Computed values

Within r2SCAN meta-GGA, Cu10ScY (Pmmm, #47) is found to have a 44 component of the elastic stiffness tensor in Voigt notation of 47.1 GPa, a 55 component of the elastic stiffness tensor in Voigt notation of 49.4 GPa and a 66 component of the elastic stiffness tensor in Voigt notation of 50.5 GPa.